r²SCAN run on ScPd5Pt6 in Immm, orthorhombic finished: zz component of the Sc electric-field-gradient tensor in its principal axis system = -0.84 ×10²¹ V/m², asymmetry parameter η of the Sc EFG tensor = 0.72, Sc NQCC (absolute value) = 4.45 MHz, highest-frequency Sc NQR line = 0.901 MHz
r²SCAN run on Re4S4Te3Se in R3m, rhombohedral, (0001) biaxial strain, ε = -0.5% finished: a-axis length = 7.007 Å, c lattice constant = 17.68 Å, mass density = 8.848 g cm⁻³, average nearest-neighbor distance ⟨dNN⟩ = 2.470 Å, shortest Te–X distance (X in the first shell) = 2.798 Å, maximum first-shell Te–neighbour separation r_max = 2.804 Å
r²SCAN run on Fe5B2 in Cmmm, orthorhombic finished: mean atomic volume = 9.7 Å³ per atom
r2SCAN+rVV10 run on LiAu2Ga2 in P-3m1, trigonal finished: mean atomic volume = 17.2 Å³ per atom
r²SCAN run on Ta2Co2Pd in P4/mbm, tetragonal finished: average interband contribution to Im(ε) in the 800–2500 nm range = 40
r2SCAN+rVV10 run on ordered AlSb0.5As0.5 (101) surface in I-42d, tetragonal, top layer half a layer of Al, then Sb, from the bulk band edges finished: surface electron affinity = 3.56 eV
HSE06 run on AgAl(S0.625Se0.375)2 in I-42d, tetragonal, randomly mixed alloy finished: calculated energy gap including spin-orbit interaction = 2.70 eV, calculated bandgap bowing coefficient b = 0.52 eV
LDA run on Ca2Mg3Zn in R-3m finished: calculated band gap = 0.00 eV
r²SCAN run on BaNbSbO6 in P-31c, trigonal finished: ratio of bulk modulus to shear modulus = 2.42, longitudinal sound velocity = 5.23 km/s, transverse elastic wave velocity vt = 2.70 km/s, average speed of sound = 3.02 km/s, Debye temperature θD = 358 K, minimum phonon thermal conductivity = 0.94 W m⁻¹ K⁻¹
r²SCAN run on SrCaPd4In2 in P-6m2 finished: DOS at the Fermi level = 0.40 per eV per atom
r²SCAN run on BaSrSnO4 in Cmcm finished: b-axis hole effective mass = 1.4 m_e, hole effective mass along [001] = 2.7 m_e, a-axis hole mass mh,a = 3.4 m_e
r²SCAN run on ordered Cs0.5K0.5H2 in P1, triclinic finished: hole effective mass at 23° from [101] = 1.2 m_e, hole effective mass at 15° from [10−1] = 1.9 m_e, hole mass 11° off the (010) normal = 11 m_e
r²SCAN run on Ti4VIr3 in Pmmm, orthorhombic finished: E_f = -0.80 eV atom⁻¹
r²SCAN run on In3Se in R-3m, rhombohedral finished: mass density = 6.567 g cm⁻³, average nearest-neighbor distance ⟨dNN⟩ = 2.969 Å, a-axis length = 3.980 Å, c lattice constant = 23.42 Å, minimum distance from In to any other atom = 2.921 Å
HSE06 run on zircon-type ZrSiO4, interstitial C diffusion, q=-2 (remark: this method missed its lab check) finished: barrier height for migration in the [1 0 0] direction = 1.77 eV
r²SCAN run on CaCl2 in Pbca finished: nearest-neighbour Ca–Cl distance = 2.74 Å